DFT results

r2SCAN+U gives orthorhombic NiMnO2(OH) (Cmc2_1, #36) a spontaneous polarisation of 23.6 μC/cm² and a switching barrier upper bound of 13.5 meV/atom.
r2SCAN+U predicts that rhombohedral Bi2NiPtO6 (R3, #146) has a spontaneous polarisation of 73.7 μC/cm², a switching barrier upper bound of 58.9 meV/atom, a polar well depth upper bound of -5.7 meV/atom, an ideal switching field upper bound of 33.0 MV/cm and a non-polar reference's energy above the crystal of -5.7 meV/atom.
r2SCAN+rVV10 predicts that Ba14Sn3As12 (R3) has a spontaneous polarisation of 16.3 μC/cm², a switching barrier upper bound of 70.7 meV/atom, a polar well depth upper bound of 70.7 meV/atom, an ideal switching field upper bound of 33.0 MV/cm and a non-polar reference's energy above the crystal of 70.7 meV/atom.
Experimentally, PbZr0.5Ti0.5O3 (alloy) has a spontaneous polarisation of 35.7 μC/cm² (film, on platinum, annealed at 700 C). r2SCAN predicts that tetragonal PZT 50/50 (Pb2ZrTiO6) (I4mm, #107) has a spontaneous polarisation of 82.0 μC/cm², a switching barrier upper bound of 24.1 meV/atom, a polar well depth upper bound of 24.1 meV/atom, an ideal switching field upper bound of 5.4 MV/cm and a non-polar reference's energy above the crystal of 24.1 meV/atom.
r2SCAN gives SrScPO (Pmc21) a spontaneous polarisation of 42.7 μC/cm², a switching barrier upper bound of 212 meV/atom, a polar well depth upper bound of 212 meV/atom, an ideal switching field upper bound of 54.2 MV/cm and a non-polar reference's energy above the crystal of 212 meV/atom.
r2SCAN+rVV10 gives Ba3SnS4 (Pmm2) a spontaneous polarisation of 19.1 μC/cm², a switching barrier upper bound of 32.8 meV/atom, a polar well depth upper bound of 32.8 meV/atom, an ideal switching field upper bound of 15.0 MV/cm and a non-polar reference's energy above the crystal of 32.8 meV/atom.
r2SCAN+rVV10 predicts that orthorhombic Ba2YAlS5 (Cmc2_1, #36) has a spontaneous polarisation of 29.7 μC/cm², a switching barrier upper bound of 195 meV/atom, a polar well depth upper bound of 181 meV/atom, an ideal switching field upper bound of 104 MV/cm and a non-polar reference's energy above the crystal of 181 meV/atom.
r2SCAN predicts that triclinic Ag4B9Se9 (P-1, #2) has a spontaneous polarisation of 0.0 μC/cm².
r2SCAN+U predicts that MgMnGa2O6 (R3) has a spontaneous polarisation of 96.5 μC/cm², a switching barrier upper bound of 160 meV/atom, a polar well depth upper bound of 41.7 meV/atom, an ideal switching field upper bound of 81.1 MV/cm and a non-polar reference's energy above the crystal of 41.7 meV/atom.
r2SCAN gives BiMg2ScO6 (R3) a spontaneous polarisation of 77.2 μC/cm², a switching barrier upper bound of 107 meV/atom, a polar well depth upper bound of 49.3 meV/atom, an ideal switching field upper bound of 70.7 MV/cm and a non-polar reference's energy above the crystal of 49.3 meV/atom.
r2SCAN gives BaNbO2N (P4mm) a spontaneous polarisation of 93.9 μC/cm², a switching barrier upper bound of 63.0 meV/atom, a polar well depth upper bound of 63.0 meV/atom, an ideal switching field upper bound of 12.3 MV/cm and a non-polar reference's energy above the crystal of 63.0 meV/atom.
r2SCAN gives orthorhombic Ba3Ti2O7 (Fmm2, #42) a spontaneous polarisation of 26.4 μC/cm², a switching barrier upper bound of 2.4 meV/atom, a polar well depth upper bound of 2.4 meV/atom, an ideal switching field upper bound of 1.6 MV/cm and a non-polar reference's energy above the crystal of 2.4 meV/atom.